DFT results

| formula | symmetry | theory | remark | result |
|---|---|---|---|---|
| monoclinic Ba₂CaLa₃Ge₃Sn₃ | C2 | r2SCAN+D3(BJ) | - | volume of the conventional unit cell (Z = 2) 739.8 Å³ |
| rhombohedral HgPbAsBi | R3m | LDA | - | volume of the conventional unit cell (hexagonal axes) 399.1 Å³; number of formula units Z 3 |
| tetragonal Pd₂AgSn | P4/mmm | r2SCAN | doubtful: it relaxed to a cell whose proportions differ from the given one's by over 8% | volume of the conventional unit cell 67.52 Å³; number of formula units Z 1 |
| triclinic Ca₃MgAs₂N₆ | P1 | PET-OMat-S (machine-learned potential) | - | volume of the conventional unit cell (Z = 1) 176.3 Å³ |
| orthorhombic CaSrHfSnO₆ | Pmmm | r2SCAN | - | volume of the conventional unit cell (Z = 1) 134.7 Å³; volume per atom 13.47 Å³ |
| tetragonal Ba₃Sn₂O₇ | I4/mmm | r2SCAN | - | volume of the conventional unit cell 371.0 Å³; number of formula units Z 2 |
| monoclinic Cu₃AsTe₂Se₂ | C2 | PBEsol | - | volume of the conventional unit cell (Z = 2) 373.1 Å³ |
| rhombohedral LaYAlGaO₆ | R3 | SevenNet-0+D3(BJ) (machine-learned potential) | - | volume of the conventional unit cell (hexagonal axes, 30 atoms) 333.0 Å³ |
| tetragonal Nb₃HfCN₃ | P4mm | PBEsol | - | volume of the conventional unit cell (8 atoms) 87.02 Å³ |
| rhombohedral Cs₂Ag₂MnBr₆ | R3̄m | r2SCAN+U+rVV10 | - | volume of the conventional unit cell (hexagonal axes, Z = 3) 1102 Å³; volume per atom 33.40 Å³ |
| orthorhombic Pb₂MgSnS₄ | Pmm2 | r2SCAN | - | volume of the conventional unit cell 192.2 Å³; number of formula units Z 1 |
| tetragonal B₂NP | P4̄m2 | PBEsol | - | volume of the conventional unit cell (4 atoms) 34.43 Å³ |
| tetragonal KAu₂Sn₂ | P4/nmm | r2SCAN | - | volume of the conventional unit cell 259.7 Å³; number of atoms in the cell 10; volume per atom 25.97 Å³ |
| tetragonal Hf₅WZn₂ | I4/mmm | r2SCAN | - | volume of the conventional unit cell 306.1 Å³; number of formula units Z 2; volume per atom 19.13 Å³ |
| hexagonal Th₂Mn₃Os | P6₃/mmc | r2SCAN | - | volume of the conventional unit cell 232.7 Å³; number of atoms in the cell 12 |
| 1T'-WTe2 | P21/m | r2SCAN+rVV10 | - | volume of the conventional unit cell (12 atoms) 316.1 Å³ |
| tetragonal Mg₃Sc₂Fe | P4/mmm | LAK | - | volume of the conventional unit cell 123.7 Å³; number of atoms in the cell 6 |
| Ba3P2F4 | C2221 | r2SCAN | - | volume of the conventional unit cell (Z = 4) 844.9 Å³; volume per atom 23.47 Å³ |
| Ca2CuAu | Cmmm | HSEsol | - | volume of the conventional unit cell (8 atoms) 182.7 Å³ |
| cubic ZrCu₃S₄ | P4̄3m | HSE12s+SOC | - | volume of the conventional unit cell (Z = 1) 183.4 Å³ |
| BaMg4In2 | P42/mnm | r2SCAN | - | volume of the conventional unit cell 386.5 Å³; number of atoms in the cell 14 |
| orthorhombic In₃Ga₂Sb₄As | Imm2 | PET-OMat-S (machine-learned potential) | - | volume of the conventional unit cell (20 atoms) 649.6 Å³; volume per atom 32.48 Å³ |
| rhombohedral AuCu₆ | R3̄m | RPBE | - | volume of the conventional unit cell (hexagonal axes) 285.8 Å³; number of formula units Z 3 |
| monoclinic AuPu(PO₄)₂ | C2/m | r2SCAN | - | volume of the conventional unit cell (24 atoms) 415.9 Å³ |
| tetragonal NbGa₂ | I4₁/amd | r2SCAN | - | volume of the conventional unit cell (Z = 8) 386.2 Å³; volume per atom 16.09 Å³ |
| monoclinic Sb₂SiS₅ | C2/c | r2SCAN+rVV10 | - | volume of the conventional unit cell 832.3 Å³; number of atoms in the cell 32 |
| monoclinic RbPb₂Cl₅ | P2₁/c | LDA | - | volume of the conventional unit cell 829.8 Å³; number of atoms in the cell 32 |
| triclinic Tl₃MnCl₆ | P1̄ | r2SCAN+U+rVV10 | - | volume of the conventional unit cell 1103 Å³; number of atoms in the cell 40 |
| hexagonal ScAgSi | P6̄m2 | vdW-DF3-opt1 | - | volume of the conventional unit cell 51.20 Å³; number of formula units Z 1 |
| monoclinic MgZn₅Te₆ | Cm | MACE-MPA-0 (machine-learned potential) | - | volume of the conventional unit cell (Z = 2) 737.2 Å³ |
| monoclinic TiVO₄ | Pc | PBEsol | - | volume of the conventional unit cell (Z = 2) 120.4 Å³ |
| tetragonal CuIn₃N₂S₂ | P4̄m2 | HSE12s | - | volume of the conventional unit cell (8 atoms) 145.0 Å³ |